K2TlAlO4 in I-4, No. 82
functional: r²SCAN shifted to the HSE06 gap
ordinary refractive index at 589 nm: 1.88
refractive index nc at 589 nm: 1.82

RhAuZn2 in I4/mmm, No. 139
functional: r2SCAN
interband contribution to ε2 at 3 eV: 8.9
interband contribution to ε2 at 5 eV: 7.5